Computed values

r²SCAN run on NaZnSb in P4/nmm, (001) surface finished: γ_surf = 0.22 J m-2
r²SCAN run on ScPtAl in I4mm, (001) surface finished: γ_surf = 1.61 J m-2
r2SCAN+rVV10 run on C26H18I2N2Pd in P-1 finished: calculated E_g (direct) = 1.87 eV, calculated SOC-corrected band gap = 1.67 eV
PET-MAD-S 1.6 (machine-learned potential) run on CuGeAsTe in R3m finished: G_Hill = 24.32 GPa, modulus of elasticity (Hill average) = 64.18 GPa, elastic constant C11 = 91.34 GPa, elastic constant C12 = 47.70 GPa, elastic constant C13 = 36.18 GPa, elastic constant C33 = 111.3 GPa
r²SCAN run on CuVF₆ in P1̄ finished: total magnetic moment per atom = 0.00 μB per atom
r2SCAN+U and HSE06 run on Cr₃(P₂O₇)₂ in P1̄ finished: high-frequency relative permittivity = 3.10, phonon contribution to the static permittivity = 3.69, optical refractive index = 1.76, linear birefringence = 0.037, sub-bandgap reflectance = 0.076, electronic polarizability = 23.3 Å³ per formula unit
GFN1-xTB (tight binding) run on Pd₇Au in Fm3̄m finished: wavenumber of the lowest-lying optical phonon at the Brillouin zone centre (negative if imaginary) = 82.55 cm^-1
r²SCAN run on L21-TiNi₂Al finished: wavenumber of the lowest-lying optical phonon at the Brillouin zone centre (negative if imaginary) = 114.7 cm^-1